DFT results

Task: estimate the r2SCAN meta-GGA result for Sc6Rb2S9 in P-31m.
Answer: ΔHf -2.08 eV/atom

Task: estimate the r2SCAN meta-GGA result for URuB4 in Cmmm.
Answer: ΔHf -0.58 eV/atom